First-principles data

FeMnBO4 (Pnma) by r²SCAN+U → cell volume (Z = 4) 267.4 Å³
CuAu-type NbIr by DFT-PBEsol → cell volume 31.12 Å³, number of atoms in the cell 2
HfWSi (Ima2) by DFT-PBE → cell volume 197.6 Å³, number of atoms in the cell 12
Sc$_3$Mn$_2$IrSnGe$_2$ (Amm2) by DFT-PBEsol → cell volume (Z = 2) 305.6 Å³
Sr$_2$Y$_4$Au$_4$ZnAgIn$_6$ (Imm2) by DFT-PBEsol → cell volume 826.5 Å³, number of formula units Z 2, volume per atom 22.96 Å³
Ti$_2$MoB$_6$ (P6/mmm) by DFT-r2SCAN → cell volume 76.77 Å³, number of atoms in the cell 9, volume per atom 8.530 Å³
Co$_2$Sn$_2$Ge (Fmmm) by DFT-r2SCAN → cell volume (Z = 24) 1937 Å³
Mg$_2$Sb$_2$S$_4$BrCl (Cm) by DFT-HSE06 → cell volume (20 atoms) 469.6 Å³
Hf$_2$ZrVO$_8$ (Pmm2) by PET-OMat-S (machine-learned potential) → cell volume (Z = 1) 131.5 Å³, volume per atom 10.96 Å³
BiSbCl$_8$ (Immm) by PBE+D3(BJ) (remark: doubtful: the cells may differ in a second way, such as a distortion that only some of them made, so their differences needn't come from the stated change) → cell volume 571.5 Å³, number of formula units Z 2
SnSiC2 (Pmm2) by rev-vdW-DF2 → cell volume 59.95 Å³, number of formula units Z 1
SnI$_2$Br$_2$ (C2/c) by r²SCAN+rVV10 → cell volume 805.8 Å³, number of formula units Z 4
Ni2SmSi2 (I4/mmm) by DFT-PBEsol → cell volume (10 atoms) 149.7 Å³
Bi$_8$Te$_3$ (R$\bar{3}$m) by MACE-MPA-0 (machine-learned potential) → cell volume (hexagonal axes) 1210 Å³, number of atoms in the cell 33
Bi$_2$Te$_2$Se (R$\bar{3}$m) by PBE+D3(BJ) → cell volume (hexagonal axes) 475.8 Å³, number of formula units Z 3
Al$_4$N$_2$PAs (Pmm2) by PET-MAD-S 1.6 (machine-learned potential) → cell volume 121.7 Å³, number of formula units Z 1
Ag2Cd2I3Cl3 (Cm) by DFT-r2SCAN → cell volume 609.9 Å³, number of formula units Z 2, volume per atom 30.50 Å³
InGa$_2$B$_3$N$_3$P$_3$ (P31m) by PET-MAD-S 1.6 (machine-learned potential) → cell volume 149.4 Å³, number of formula units Z 1
Sr$_3$PbF$_8$ (Pm$\bar{3}$m) by PBEsol+D3 → cell volume 190.7 Å³, number of atoms in the cell 12
RbCrSCl (P4/nmm) by r²SCAN+rVV10 → cell volume (Z = 2) 204.2 Å³
Sr$_8$Cu$_3$In$_4$N$_5$ (Immm) by DFT-r2SCAN → cell volume (40 atoms) 896.8 Å³
LaTi$_2$Al$_{20}$ (Fd$\bar{3}$m) by PBE+D3 → cell volume (Z = 8) 3084 Å³
Pt6SbAs (I4mm) by PET-OMAD-S (machine-learned potential) → cell volume 257.0 Å³, number of formula units Z 2
AgSi31 (Cm) by DFT-r2SCAN → cell volume 1293 Å³, number of atoms in the cell 64, volume per atom 20.20 Å³